Mg3Hf5O13 in R-3 was studied in r2SCAN, where its cell volume V (hexagonal axes) equals 1449 Å³ and its number of formula units Z equals 6.
Within PBEsol, Cs2Ag2ThS4 in C2/m is found to have a unit cell volume of 484.4 Å³ and a number of atoms in the cell of 18.